Simulation summary

| formula | space group | case | functional | result |
|---|---|---|---|---|
| Ni2Ge3O8 | C2/m | (001) facet, a half layer of Ge termination above O, from the bulk band edges | r2SCAN+U | surface ionization potential 6.81 eV |
| AuBa4 | Pm-3m | - | r2SCAN meta-GGA | nearest-neighbour Ba–Au distance 3.28 Å; nearest-neighbour spacing d(Ba–Ba) 4.64 Å |
| Al3InAs4 | I-42m | (104) facet | r2SCAN+rVV10 | surface ionization potential 5.53 eV |
| Ga3B3As4P2 | P3m1 | - | PET-MAD-S 1.6 (machine-learned potential) | lowest optical-branch frequency at the BZ center (negative for an imaginary mode) 52.75 cm-1 |
| Hf4MnIn3 | P4/mmm | - | r2SCAN meta-GGA | σ_abs/V for a small spherical nanoparticle in water at λ = 400–700 nm 14 μm²/μm³; σ_abs/V for a small spherical nanoparticle in water at λ = 700–1350 nm 6.0 μm²/μm³ |
| P63mc CdSe(11-20) on R-3m SrCN2(11-20) | - | - | r2SCAN+rVV10 | work of separation (WoS) 0.63 J m⁻²; minimum distance across the interface d_min 2.27 Å; interfacial dipole energy 1.38 eV |
| SnMn2S6 | C2/m | - | r2SCAN+rVV10 | bulk modulus K 38 GPa |
| Ba10As2Se7 | P21/c | (10-1) facet | r2SCAN meta-GGA | surface ionization potential 3.13 eV |
| Hf7Ba2O16 | R-3 | - | r2SCAN meta-GGA | mean Bader atomic volume of barium 21.7 Å3; mean Bader atomic volume of hafnium 10.0 Å3; mean Bader atomic volume of oxygen 13.1 Å3 |
| MnFeCo2Ni6 | P21/m | - | MEAM (force field) | Hill-averaged shear modulus GH 81.34 GPa; Hill Young's modulus EH 213.7 GPa; largest normal-mode wavenumber at the simulation cell's Brillouin-zone center 306.1 cm-1; mixing energy relative to MnFe3Ni6 and MnCo3Ni6 in the P21/m structure -7.272 meV/atom; Poisson's ratio from the Hill-averaged bulk and shear moduli 0.313; longitudinal sound speed in the polycrystalline material 5.904 km s⁻¹ |
| ZnK2RbCl5 | I4/mcm | - | r2SCAN+rVV10 | ΔE_hull 0.0 meV/atom; E_coh per atom 3.27 eV per atom; mass density 2.75 g/cm^3 |
| Cu5Bi2B4O14 | P-1 | - | r2SCAN meta-GGA | vibrational contribution to the free energy at 50 K 87 meV/atom; vibrational contribution to the free energy at 100 K 85 meV/atom; vibrational contribution to the free energy at 200 K 75 meV/atom; vibrational contribution to the free energy at 298 K 58 meV/atom; vibrational contribution to the free energy at 600 K -24 meV/atom; vibrational contribution to the free energy at 1000 K -185 meV/atom |